First-principles data

La2AlGe3 [Pmm2] was studied in r2SCAN meta-GGA, where its field gradient Vzz (Al) equals 0.43 ×10²¹ V/m², its field gradient's asymmetry (Al) equals 0.79, its quadrupole coupling size (Al) equals 1.51 MHz and its highest NQR line (Al) equals 0.413 MHz.

the bismuth chromium fluoride BiCrF5 [C2/c] was studied in r²SCAN+U, where its field gradient Vzz (Bi) equals -8.15 ×10²¹ V/m², its field gradient's asymmetry (Bi) equals 0.24, its quadrupole coupling size (Bi) equals 83.2 MHz, its highest NQR line (Bi) equals 13.8 MHz, its field gradient Vzz (Cr) equals -4.29 ×10²¹ V/m² and its field gradient's asymmetry (Cr) equals 0.13.

TlH2SCl [Pmma] was studied in r²SCAN+rVV10, where its field gradient Vzz (Tl) equals 10.5 ×10²¹ V/m², its field gradient's asymmetry (Tl) equals 0.19, its field gradient Vzz (H) equals 1.90 ×10²¹ V/m², its field gradient's asymmetry (H) equals 0.15, its quadrupole coupling size (H) equals 0.131 MHz and its highest NQR line (H) equals 0.103 MHz.

the V-Fe-Co compound V2FeCo [P4/mmm] was studied in r2SCAN meta-GGA, where its field gradient Vzz (Co) equals -0.52 ×10²¹ V/m², its field gradient's asymmetry (Co) equals 0.00, its quadrupole coupling size (Co) equals 5.30 MHz and its highest NQR line (Co) equals 1.14 MHz.